Calculated properties

ZrScN2 (Pmmn) (2 + 2 superlattice) was studied in DFT-PBEsol, where its average distance between Sc and its 6 nearest neighbours equals 2.248 Å.